| Compound | Symmetry | Theory | Remark | Total magnetic moment per formula unit [μB] |
|---|---|---|---|---|
| orthorhombic HgCsSbS3 | Cmc21, #36 | r2SCAN+rVV10 | - | 0.00 |
| trigonal Ga2Ta2Ti4C5 | P-3m1, #164 | r2SCAN | - | 0.00 |
| ScMnGe | Pnma | PBEsol | - | 0.00 |
| orthorhombic Al7Zn2Rh3Eu2 | Cmcm, #63 | PBE+U | another spin order may be lower | 14.22 |
| orthorhombic BaK4Si3O9 | Ama2, #40 | r2SCAN | - | 0.00 |
| monoclinic Bi3LiO6 | P21/c, #14 | r2SCANh | - | 0.00 |
| cubic MoV3C4 | Pm-3m, #221 | r2SCAN | - | 0.00 |
| tetragonal Tl4PtRbSe2 | P4/mmm, #123 | r2SCAN+rVV10 | - | 0.00 |